First-principles data

compound & space group & theory & remark & result \\
\hline
TiAgAu & P4/nmm & DFT-r2SCAN & - & energy above the convex hull 50 meV atom⁻¹; cohesive energy of the solid 3.93 eV per atom; DOS at the Fermi level 0.45 per eV per atom; unrenormalized Sommerfeld coefficient γ0 3.21 mJ/(mol K²); theoretical density 11.48 g cm⁻³; ΔEf with SOC -0.285 eV per atom \\
Ta-Ti-Al-Nb-O glass (cation ratio Ta:Ti:Al:Nb = 51:28:16:5) & - & r2SCAN+rVV10 & a learned potential made the glass & vibrational entropy at 300 K 2.23 k_B per atom; zero-point energy 75.3 meV atom⁻¹ \\
RuW7S16 & Cm & r2SCAN+rVV10, harmonic & relaxed again to a volume 8% larger than its try's & high-to-low edge ratio of the lowest-lying vibrational band gap at the r2SCAN level (1 if no gap opens) 1.18; zero-point energy EZP from r2SCAN phonons 51.8 meV atom⁻¹; r²SCAN-calculated S_vib at 298 K 547 J/(mol K) \\
Mn3Pd12Si & P4/mmm & DFT-r2SCAN & - & energy above the convex hull 61 meV atom⁻¹; cohesive energy of the solid 4.34 eV per atom; DOS at the Fermi level 0.77 per eV per atom; unrenormalized Sommerfeld coefficient γ0 29.3 mJ/(mol K²); theoretical density 10.4 g cm⁻³ \\